Simulation summary

CaPd2As2 (P4/mmm) by r²SCAN → interband ε2 (0.5 eV) 73, interband ε2 (0.75 eV) 26, interband ε2 (1 eV) 16, interband ε2 (1.25 eV) 14, interband ε2 (1.5 eV) 12, interband ε2 (2 eV) 12
TaMn2Te3 bilayer by r2SCAN+rVV10 → normal stiffness 53.6 GPa/nm, shear stiffness 16.7 GPa/nm, gap between the layers' outermost nuclei 2.78 Å
SrTiO3 (R-3c), La on Sr's site by HSE (remark: By its imaginary polar vibration the perfect crystal would distort at 0 K, and these numbers are for the undistorted form) → transition level above valence band (+1/0) 3.40 eV, transition level below conduction band (+1/0) 0.00 eV
double perovskite La2CoFeO6 (R-3), (10-14) surface plane, 2 O termination above La2CoFeO2 by r2SCAN+U → outer atoms move out from slab middle (O) -0.22 Å
Cl6 Rb1 V1 Y1 (P-31c) by r2SCAN+U+rVV10 → electron density of states mass 11 m_e, effective density of conduction states at 300 K 9e+20 per cm³, distance to the next conduction band of its spin 0.00 eV, distance to the conduction bottom of the other spin 0.01 eV, hole density of states mass 22 m_e, effective density of valence states at 300 K 2.7e+21 per cm³
Be1 Cd3 S3 Se1 (P4/mmm) by HSE (remark: doubtful) → theoretical band gap 0.30 eV
Fe2 Mn1 Si1 (Fm-3m) by PBEsol+SOC → density of states within about 0.2 eV of the Fermi level 1.002 states/eV per atom, largest spin moment on one atom 2.427 μB, largest orbital moment on one atom, in size 0.014 μB
Cs1 P1 Pd1 S4 (I4/mcm) by r2SCAN+rVV10 → formation energy -0.74 eV per atom
junction between β-Al0.25In0.25Ga1.5O3 and β-(In0.125Ga0.875)2O3 (substrate: β-Ga2O3(010)) by a dielectric-dependent hybrid with spin–orbit coupling (remark: this method failed a lab check: barrier for holes) → hole barrier from the first layer into the second 0.047 eV
Al3 As1 Ga1 Sb3 (P3m1) by GGA-PBEsol (remark: without LO-TO splitting) → highest zone-center phonon 349 cm⁻¹
gamma′-tetranickel nitride, double counting: fixed, kelvin: 600 by PBEsol+DMFT at 600 K with no U on the anions and a fixed double counting → magnetic ions' share of the states at the poorer edge of the gap by DMFT, taken as 0 if there is no gap or a wide band sets it 0.00 %
double perovskite calcium magnesium tungstate by r²SCAN → rms displacement along one axis at 0 K (Ca) 0.049 Å, rms displacement along one axis at 0 K (Mg) 0.048 Å, rms displacement along one axis at 0 K (W) 0.026 Å, rms displacement along one axis at 0 K (O) 0.056 Å